Computed values

Crystal, Symmetry, Method, Conventional cell volume (Z = 4) [Å³]
Ba2Bi, I4/mmm, WC, 510.2